Simulation summary

CuLaMgP2 (P3m1) was studied in r2SCANh+SOC, where its cell volume V equals 103.2 Å³ and its number of formula units Z equals 1.
ZnV4C2P (P-6m2) was studied in DFT (PBEsol), where its cell volume V (8 atoms) equals 89.87 Å³.
Within SevenNet-l3i5 (machine-learned potential), SbGa2NAs2 (Imm2) is found to have a cell volume V of 256.9 Å³ and a number of formula units Z of 2.
Within MACE-MPA-0 (machine-learned potential), Cd3PAs (Cmme) is found to have a cell volume V of 516.3 Å³, a number of formula units Z of 4 and a volume per atom of 25.81 Å³.
Pb2NaKO3 (P213) was studied in r2SCAN meta-GGA, where its cell volume V equals 545.4 Å³ and its number of atoms in the cell equals 28.
AlPt2Mg (P4/mmm) was studied in r2SCAN meta-GGA, where its cell volume V equals 58.98 Å³ and its number of formula units Z equals 1.
Within r2SCAN meta-GGA, InPdCa2 (P4/mmm) is found to have a cell volume V of 99.03 Å³ and a number of formula units Z of 1.
Within r2SCAN+D3(BJ), AgAuZr4 (P4/mmm) is found to have a cell volume V (6 atoms) of 125.2 Å³ and a volume per atom of 20.86 Å³.
InPd3Pt4 (I4/mmm) was studied in r2SCAN+D3(BJ)-ATM+SOC, where its cell volume V equals 247.2 Å³ and its number of atoms in the cell equals 16.
Al2HgZn3Ba2Ge2 (C2) was studied in r2SCAN meta-GGA, where its cell volume V (20 atoms) equals 452.3 Å³ and its volume per atom equals 22.62 Å³.
Within r2SCAN meta-GGA, PbGe (F-43m) is found to have a cell volume V (Z = 4) of 253.8 Å³ and a volume per atom of 31.73 Å³.
Within r2SCAN meta-GGA, Al3Nb12Ti (Pmmm) is found to have a cell volume V (Z = 1) of 280.5 Å³ and a volume per atom of 17.53 Å³.
Within HSE06 hybrid DFT, Cd5S3Te2 (Imm2) is found to have a cell volume V of 581.2 Å³, a number of atoms in the cell of 20 and a volume per atom of 29.06 Å³.
Within GFN1-xTB (tight binding), Al3P2As (P3m1) is found to have a cell volume V (Z = 1) of 128.7 Å³.
Within r2SCAN+D3(BJ), Ga2Al2ScN5 (R3m) is found to have a cell volume V (hexagonal axes) of 344.1 Å³, a number of formula units Z of 3 and a volume per atom of 11.47 Å³.
Within r2SCAN meta-GGA, Pd7LaAs2 (I4/mmm) is found to have a cell volume V of 351.8 Å³, a number of atoms in the cell of 20 and a volume per atom of 17.59 Å³.
Within HSE12s, Cu2HfP2 (P-3m1) is found to have a cell volume V of 77.74 Å³, a number of formula units Z of 1 and a volume per atom of 15.55 Å³.
Within r2SCAN meta-GGA, AlGaZn2As2S2 (Pm) is found to have a cell volume V of 169.6 Å³ and a number of formula units Z of 1.
Within vdW-DF, SnPbBiLaO6 (R3) is found to have a cell volume V (hexagonal axes) of 521.6 Å³ and a number of atoms in the cell of 30.
Within DFT (PBEsol), Al3Cu4Ti (I4/mmm) is found to have a cell volume V (16 atoms) of 210.4 Å³.
Zn5SeTe4 (I-4) was studied in optPBE-vdW, where its cell volume V equals 572.9 Å³ and its number of formula units Z equals 2.
SnZn2Rh5 (I4/mmm) was studied in r2SCAN meta-GGA, where its cell volume V (16 atoms) equals 227.4 Å³ and its volume per atom equals 14.21 Å³.
Within DFT (PBE), Ag3Li (Imm2) is found to have a cell volume V of 138.1 Å³ and a number of atoms in the cell of 8.
Fe (Fm-3m) was studied in DFT-LDA, where its cell volume V (4 atoms) equals 38.43 Å³.
Within DFT (PBE), hexagonal GaP is found to have a cell volume V (Z = 2) of 83.34 Å³ and a volume per atom of 20.83 Å³.
Within DFT (PBEsol), InCdBa2 (Immm) is found to have a cell volume V of 288.0 Å³ and a number of atoms in the cell of 8.
Within r2SCAN+rVV10, rock-salt AgCl (Fm-3m) is found to have a cell volume V (8 atoms) of 166.3 Å³.
CuAgO (Cmme) was studied in MACE-MPA-0 (machine-learned potential), where its cell volume V (Z = 4) equals 189.2 Å³ and its volume per atom equals 15.77 Å³.
Within DFT-LDA, ZnS (P63/mmc) is found to have a cell volume V of 63.12 Å³ and a number of atoms in the cell of 4.
Ti2YN3 (I4/mmm) was studied in r2SCAN meta-GGA, where its cell volume V (12 atoms) equals 135.4 Å³.
Within DFT (PBEsol), Si3Ge2C (Imm2) is found to have a cell volume V (Z = 2) of 201.7 Å³.
Within r2SCAN meta-GGA, Mg16Cr7WN24 (Pm) is found to have a cell volume V of 568.8 Å³ and a number of atoms in the cell of 48.